First-principles data

With GGA-PBEsol, we obtain for Sr2NiTeO6 (No. 87) a volume of the unit cell of 245.4 Å³ and a number of atoms in the cell of 20.